* ScSbN (C2/m): r²SCAN+rVV10 cell volume 2746 Å³, number of formula units Z 52
* Cu2ZnSnS4 (I-4): r²SCANh cell volume 316.8 Å³, number of atoms in the cell 16
* InAl2P2N (Imm2): SCAN+rVV10 volume of the conventional unit cell 217.3 Å³, number of formula units Z 2
* KTiTe (P4/nmm): r²SCAN+rVV10 conventional cell volume (Z = 2) 203.2 Å³
* silver (Ag) (R-3m): EAM (force field) unit-cell volume (hexagonal axes, 9 atoms) 154.6 Å³
* NbW (Pm-3m): r2SCAN conventional cell volume (Z = 1) 33.68 Å³
* Al3BN4 (I-42m): r2SCAN volume of the conventional unit cell 146.9 Å³, number of atoms in the cell 16
* HfNi4As2 (P4_2/mnm): r²SCAN+rVV10 cell volume V (14 atoms) 180.5 Å³, volume per atom 12.89 Å³
* rock-salt lutetium monotelluride: r²SCAN+rVV10 unit cell volume (8 atoms) 215.0 Å³
* Y8SiP3Se4 (R-3m): r2SCAN unit cell volume (hexagonal axes, 48 atoms) 1142 Å³
* MgZn4S5 (I-4m2): PBE unit cell volume 414.7 Å³, number of formula units Z 2
* WTi2IrO8 (Cmm2): PBEsol cell volume (24 atoms) 255.9 Å³
* YScPd2 (Immm): vdW-DF2 unit cell volume (8 atoms) 170.2 Å³
* PdAu3Sb2 (R-3m): r2SCAN unit cell volume (hexagonal axes, Z = 3) 390.2 Å³, volume per atom 21.68 Å³
* LaRu2As2 (I4/mmm): PET-OMAD-S (machine-learned potential) unit cell volume 183.1 Å³, number of formula units Z 2, volume per atom 18.31 Å³
* MnCrTeSeBr (Pnma): r2SCAN unit cell volume 497.0 Å³, number of atoms in the cell 20